First-principles data

We ran r2SCAN on Ag8MgAl7O16 (space group R-3m) (remark: the magnetic order is undecided) and found that its net moment is 0.97 μB/formula unit.
We ran r2SCAN on SrN (space group C2/m) and found that its net moment is 0.00 μB/formula unit.
We ran r2SCAN on Ca3Y2P4 (space group Cmcm) and found that its net moment is 0.00 μB/formula unit.
We ran r2SCAN+rVV10 on Ge2SeS (space group P2_1/m) and found that its net moment is 0.00 μB/formula unit.
We ran r2SCAN+rVV10 on ScB3S6 (space group P-6) and found that its net moment is 0.00 μB/formula unit.
We ran MS-PBEl on Ti3Ir2CoInGaAl (space group Pm) and found that its net moment is 0.32 μB/formula unit.
When BaMnCrO6 (space group P2_1/c) is calculated with r2SCAN+U, the net moment is 0.00 μB/formula unit.
We ran r2SCAN on KPt2As2 (space group P2_1/m) and found that its net moment is 0.00 μB/formula unit.